- Bi4SeS5 in C2/m, No. 12, V_{S} center, 4i position, fractional coordinates 0.33, 0, 0.65: r²SCAN+rVV10 with HSE06 band edges (remark: further charges may be stable) transition level above valence band (+2/+1) 0.98 eV, transition level below conduction band (+2/+1) 0.00 eV, transition level above valence band (+1/0) 0.99 eV, transition level below conduction band (+1/0) 0.00 eV
- rock-salt ScN in Fm-3m, Hf on Sc's site: r²SCAN with HSE06 band edges (remark: further charges may be stable; Its formation energy is below zero at every Fermi level, so either the crystal takes up this defect in bulk, or a competing phase that would limit it isn't listed) transition level above valence band (+1/0) 0.92 eV, transition level below conduction band (+1/0) 0.00 eV
- DyPS4 in I41/acd, Cl on S's site, site 32g at 0.09 0.11 0.0: r²SCAN with HSE06 band edges (remark: further charges may be stable; 4f levels left out) transition level above valence band (+1/-1) 1.82 eV, transition level below conduction band (+1/-1) 1.39 eV
- CdIn4As4S in R3m, No. 160, Cd_{In} center, 3a (0, 0, 0.4): r²SCAN+rVV10 with HSE06 band edges transition level above valence band (0/-1) 0.04 eV, transition level below conduction band (0/-1) 0.44 eV
- monoclinic ZrO2 in P21/c, No. 14, Nb_{Zr}–Ga_{Zr} complex: DFT-HSE06 transition level above valence band (+1/0) 0.55 eV, transition level below conduction band (+1/0) 4.66 eV, transition level above valence band (0/-1) 4.08 eV, transition level below conduction band (0/-1) 1.12 eV, transition level above valence band (-1/-2) 4.61 eV, transition level below conduction band (-1/-2) 0.60 eV
- a-Si0.4N0.4O0.2, Ta_{Si} center, site-averaged: DFT-HSE06 (remark: this method failed its lab check in oxides; a learned potential made the glass) transition level above valence band (+1/0) 2.47 eV, transition level below conduction band (+1/0) 2.21 eV, transition level above valence band (0/-1) 3.19 eV, transition level below conduction band (0/-1) 1.49 eV, transition level above valence band (+1/-1) 2.83 eV, transition level below conduction band (+1/-1) 1.85 eV
- KBH4 in P42/nmc, No. 137, Ba_{K} center: r²SCAN with HSE06 band edges transition level above valence band (+1/0) 6.17 eV, transition level below conduction band (+1/0) 1.23 eV
- Ca3(BO3)2 in R-3c, No. 167, Cl_{O} center: r²SCAN with HSE06 band edges transition level above valence band (+1/-1) 4.49 eV, transition level below conduction band (+1/-1) 2.26 eV
- BaZrN2 in P4/nmm, No. 129, Zr_{i} center: r²SCAN with HSE06 band edges (remark: further charges may be stable) transition level above valence band (+4/+3) 1.99 eV, transition level below conduction band (+4/+3) 0.08 eV, transition level above valence band (+3/+2) 2.02 eV, transition level below conduction band (+3/+2) 0.05 eV, transition level above valence band (+2/+1) 2.05 eV, transition level below conduction band (+2/+1) 0.02 eV
- tetragonal MgF2, V_{F} center: DD-RSH-CAM transition level above valence band (+1/0) 10.47 eV, transition level below conduction band (+1/0) 3.77 eV, transition level above valence band (0/-1) 11.67 eV, transition level below conduction band (0/-1) 2.57 eV
- orthorhombic Ca2Ge, H_{i} center: r²SCAN with HSE06 band edges transition level above valence band (+1/-1) 0.12 eV, transition level below conduction band (+1/-1) 0.62 eV
- Tl3BS3 in P21/m, No. 11, V_{Tl} center, on the 2e position, fractional coordinates 0.17, 0.25, 0.02: r²SCAN with HSE06 band edges (remark: further charges may be stable) transition level above valence band (0/-1) 0.16 eV, transition level below conduction band (0/-1) 1.60 eV
- diamond (C), S_{C}–S_{C} complex: DFT-HSE06 transition level above valence band (-1/-2) 4.97 eV, transition level below conduction band (-1/-2) 0.34 eV
- Ba2LaSbO6 in R-3, No. 148, F_{O} center: r²SCAN with HSE06 band edges transition level above valence band (+1/-1) 4.10 eV, transition level below conduction band (+1/-1) 1.75 eV
- β-TaON in P21/c, No. 14, Si_{N} center: r²SCAN with HSE06 band edges transition level above valence band (+3/+2) 2.39 eV, transition level below conduction band (+3/+2) 0.73 eV
- α-CuAlCl4, Mg_{Al} center: r²SCAN with HSE06 band edges (remark: further charges may be stable) transition level above valence band (0/-1) 1.44 eV, transition level below conduction band (0/-1) 3.05 eV